Simulation summary

When monoclinic Fe$_2$CoPtB$_2$ (iron cobalt platinum boride) [Cm] is calculated with PBEsol, the cell volume (12 atoms) is 115.2 Å³ and the volume per atom is 9.601 Å³. We ran r²SCAN on monoclinic intermetallic Sc$_4$Ni$_3$Sn [C2/m] and found that its cell volume is 276.2 Å³ and its number of formula units Z is 2. When rhombohedral Li$_3$VNi$_3$O$_8$ (lithium vanadium nickel oxide) [R$\bar{3}$m] is calculated with r2SCAN+rVV10, the cell volume (hexagonal axes) is 404.8 Å³ and the number of formula units Z is 3. We ran PET-OMat-S+D3(BJ) (machine-learned potential) on trigonal Hf$_3$Se$_5$S [P31m] and found that its cell volume (9 atoms) is 215.0 Å³ and its volume per atom is 23.89 Å³. We ran HSE06 on monoclinic CaInO$_2$Br [C2/m] and found that its cell volume is 382.9 Å³ and its number of formula units Z is 4. We ran r²SCAN on orthorhombic intermetallic Zr$_6$AgAu$_2$ [Fmmm] and found that its cell volume (Z = 4) is 762.8 Å³ and its volume per atom is 21.19 Å³. When monoclinic Sr$_3$Al$_2$Si$_4$ (strontium aluminum silicide) [C2/m] is calculated with r²SCAN, the cell volume is 433.8 Å³ and the number of formula units Z is 2. We ran EAM (force field) on hexagonal intermetallic Ni$_3$Fe [P6$_3$/mmc] and found that its cell volume (8 atoms) is 83.38 Å³ and its volume per atom is 10.42 Å³. We ran PET-OMAD-S (machine-learned potential) on tetragonal LaZrSi (lanthanum zirconium silicide) [P4/nmm] and found that its cell volume (Z = 2) is 144.7 Å³. We ran MACE-MPA-0 (machine-learned potential) on monoclinic LaAlTa$_2$O$_8$ (lanthanum aluminum tantalum oxide) [P2] and found that its cell volume is 149.4 Å³ and its number of atoms in the cell is 12. When trigonal Cd$_2$HgS$_2$Te [P3m1] is calculated with r²SCAN, the cell volume (Z = 1) is 171.8 Å³. When rhombohedral Sn$_3$Se$_5$S [R3] is calculated with PET-OMAD-S+D3(BJ) (machine-learned potential), the cell volume (hexagonal axes) is 620.7 Å³ and the number of atoms in the cell is 27.